DFT results

We ran r2SCAN on B2 HoMg (remark: 4f levels left out) and found that its average H binding energy at interstitial sites is 0.67 eV/atom, its relative volume change on filling with hydrogen is 12.5 %, its hydrogen atoms accommodated per host formula unit is 4, its energy of the H-filled structure relative to competing phases is 70 meV/atom and its mean binding energy of the H atoms taken up on filling is 0.67 eV.